DFT results

Within r2SCAN, recoil-free γ-ray resonance absorption by neptunium-237 in KNaNpBr6 (space group P-31c) is found to have an isomer shift against NpAl2 (Np) of -2 mm/s.
Within r2SCAN+rVV10, the 237Np Mössbauer spectrum of K3BiNp2Se6 (space group C2/m) is found to have an isomer shift against NpAl2 (Np) of 24 mm/s.
Within r2SCAN+rVV10, recoil-free γ-ray resonance absorption by neptunium-237 in K2Na2NpS4 (space group C2/m) is found to have an isomer shift against NpAl2 (Np) of -2 mm/s.